DFT results

vdW-DF3-opt2 predicts that tetragonal GaCd2NaO4 [I-42m] has a conventional cell volume (16 atoms) of 235.6 Å³ and a volume per atom of 14.73 Å³.